Computed values

cubic SrMnO3 by HSE06 → cell volume 54.00 Å³, number of formula units Z 1, volume per atom 10.80 Å³
potassium tin phosphide KSnP (P6_3mc, No. 186) by r2SCAN → cell volume (6 atoms) 177.5 Å³, volume per atom 29.58 Å³
BiSI (P2_1/m, No. 11) by optB88-vdW → cell volume 210.4 Å³, number of atoms in the cell 6
TiB3N4 (Pm, No. 6) by r2SCAN-L → cell volume 62.46 Å³, number of formula units Z 1
cadmium indium selenide CdIn2Se4 (C2, No. 5) by MACE-MPA-0 (machine-learned potential) → cell volume (14 atoms) 428.5 Å³
iron indium sulfide FeIn2S4 (I-42m, No. 121) by r2SCAN+rVV10 → cell volume (Z = 2) 337.1 Å³, volume per atom 24.08 Å³
Cu9Cd3SnSb3Se12S (R3, No. 146) by HSE06 → cell volume (hexagonal axes, Z = 3) 2044 Å³
epsilon-Cu3Sn (Pmmn, No. 59) by PET-OMAD-S (machine-learned potential) → cell volume 110.4 Å³, number of formula units Z 2, volume per atom 13.79 Å³